Simulation summary

* monoclinic In2Ti2O7 (C2/m), vacant In site (Va_In): r²SCAN with HSE06 band edges no. of unpaired e⁻ (charge +3) 0.00, no. of unpaired e⁻ (charge +2) 1, no. of unpaired e⁻ (charge +1) 0.00, no. of unpaired e⁻ (charge 0) 1, no. of unpaired e⁻ (charge -1) 0.00, no. of unpaired e⁻ (charge -2) 1
* diopside (CaMgSi2O6), La replacing Ca (La_Ca): r²SCAN with HSE06 band edges (remark: further charges may be stable) no. of unpaired e⁻ (charge +1) 0.00, no. of unpaired e⁻ (charge 0) 1
* triclinic C9H10N4S2 (P-1), vacant H site (Va_H), site 2i at 0.13 0.06 0.0: r²SCAN+rVV10 with HSE06 band edges (remark: further charges may be stable) no. of unpaired e⁻ (charge 0) 1, no. of unpaired e⁻ (charge -1) 0.00
* alpha-Li2O, Cu replacing Li (Cu_Li): r²SCAN with HSE06 band edges no. of unpaired e⁻ (charge +2) 2, no. of unpaired e⁻ (charge +1) 1, no. of unpaired e⁻ (charge 0) 0.00, no. of unpaired e⁻ (charge -1) 1
* 2-MnP4, vacant Mn site (Va_Mn): r²SCAN with HSE06 band edges (remark: further charges may be stable) no. of unpaired e⁻ (charge -1) 0.00, no. of unpaired e⁻ (charge -2) 1
* monoclinic Cu2HfTe2Se (C2/m), Nb replacing Hf (Nb_Hf): r²SCAN with HSE06 band edges no. of unpaired e⁻ (charge +1) 0.00, no. of unpaired e⁻ (charge 0) 1, no. of unpaired e⁻ (charge -1) 2
* Bi2Pt2O7 pyrochlore, Cl replacing O (Cl_O), site 48f at 0.42 0.12 0.12: r²SCAN with HSE06 band edges (remark: further charges may be stable) no. of unpaired e⁻ (charge +1) 0.00, no. of unpaired e⁻ (charge 0) 1
* β-Ga2O3 (C2/m), Ta on Ga's site, site 4i at 0.34 0 0.19: r²SCAN with HSE06 band edges (remark: further charges may be stable) no. of unpaired e⁻ (charge +2) 0.00, no. of unpaired e⁻ (charge +1) 1
* orthorhombic Mg2InPN4 (Pmn2_1), vacant In site (Va_In): r²SCAN with HSE06 band edges no. of unpaired e⁻ (charge -1) 2, no. of unpaired e⁻ (charge -2) 1, no. of unpaired e⁻ (charge -3) 0.00
* tetragonal In2S3, N replacing S (N_S), site 16h at 0 0.01 0.75: r²SCAN with HSE06 band edges no. of unpaired e⁻ (charge +3) 0.00, no. of unpaired e⁻ (charge +2) 1, no. of unpaired e⁻ (charge +1) 0.00, no. of unpaired e⁻ (charge -1) 0.00
* tetragonal Ga2AlSb3 (I-4m2), Si replacing Al (Si_Al): r²SCAN+rVV10 with HSE06 band edges no. of unpaired e⁻ (charge +1) 0.00, no. of unpaired e⁻ (charge 0) 1
* double perovskite Ba2InSbO6, Mg replacing In (Mg_In): r²SCAN with HSE06 band edges (remark: further charges may be stable) no. of unpaired e⁻ (charge +1) 0.00, no. of unpaired e⁻ (charge 0) 1, no. of unpaired e⁻ (charge -1) 0.00
* SrCuAs (P63/mmc), O on As's site: r²SCAN with HSE06 band edges no. of unpaired e⁻ (charge +1) 0.00, no. of unpaired e⁻ (charge 0) 1, no. of unpaired e⁻ (charge -1) 0.00
* Sr2ZnN2 (I4/mmm), Mn on Zn's site: r²SCAN with HSE06 band edges no. of unpaired e⁻ (charge +1) 2, no. of unpaired e⁻ (charge -1) 4
* rhombohedral Ca3N2 (R-3c), C replacing N (C_N): r²SCAN with HSE06 band edges no. of unpaired e⁻ (charge +3) 0.00, no. of unpaired e⁻ (charge +2) 1, no. of unpaired e⁻ (charge 0) 1, no. of unpaired e⁻ (charge -1) 0.00
* cubic ordered Ga0.25Al0.75N (P-43m), Mg replacing Ga (Mg_Ga): r²SCAN with HSE06 band edges (remark: further charges may be stable) no. of unpaired e⁻ (charge 0) 1, no. of unpaired e⁻ (charge -1) 0.00
* monoclinic Al4SiO8 (C2/m), O self-interstitial (O_i): r²SCAN with HSE06 band edges no. of unpaired e⁻ (charge +1) 1, no. of unpaired e⁻ (charge 0) 0.00, no. of unpaired e⁻ (charge -2) 0.00
* tetragonal Cu2AlBSe4 (I-4), vacant Se site (Va_Se): r²SCAN with HSE06 band edges no. of unpaired e⁻ (charge +2) 0.00, no. of unpaired e⁻ (charge 0) 0.00, no. of unpaired e⁻ (charge -1) 1, no. of unpaired e⁻ (charge -2) 0.00
* BeSeO3·H2O (P212121), N on O's site, site 4a at 0.09 0.09 0.08: r²SCAN with HSE06 band edges no. of unpaired e⁻ (charge +1) 0.00, no. of unpaired e⁻ (charge 0) 1, no. of unpaired e⁻ (charge -1) 0.00
* InSb-I, Sb-on-In antisite defect (Sb_In): r²SCAN+rVV10 with HSE06 band edges (remark: further charges may be stable) no. of unpaired e⁻ (charge +2) 0.00, no. of unpaired e⁻ (charge +1) 1
* tetragonal ZnBr2 (I4_1/acd), Cu replacing Zn (Cu_Zn): r²SCAN+rVV10 with HSE06 band edges no. of unpaired e⁻ (charge +1) 2, no. of unpaired e⁻ (charge 0) 1, no. of unpaired e⁻ (charge -1) 0.00
* black P, substitutional S (S_P): r²SCAN+rVV10 with HSE06 band edges no. of unpaired e⁻ (charge +1) 0.00, no. of unpaired e⁻ (charge 0) 1, no. of unpaired e⁻ (charge -1) 0.00
* tetragonal Na2UF8 (I4/mmm), vacant Na site (Va_Na): r²SCAN with HSE06 band edges no. of unpaired e⁻ (charge +1) 0.00, no. of unpaired e⁻ (charge 0) 1, no. of unpaired e⁻ (charge -1) 0.00
* tetragonal AlTaO4 (I4_1md), N replacing O (N_O), site 8b at 0 0.19 0.76: r²SCAN with HSE06 band edges (remark: further charges may be stable) no. of unpaired e⁻ (charge 0) 1, no. of unpaired e⁻ (charge -1) 0.00